According to r2SCAN, SrYAg2 (P4/mmm) has a field gradient Vzz (Ag) of -1.98 ×10²¹ V/m² and a field gradient's asymmetry (Ag) of 0.00.